DFT results

Within r2SCAN, RbCu2I3 (space group Cmcm) is found to have a unit-cell volume (Z = 4) of 833.8 Å³ and a volume per atom of 34.74 Å³. TaNb4P5 (space group No. 38) was studied in r2SCAN, where its unit-cell volume equals 319.0 Å³ and its number of formula units Z equals 2.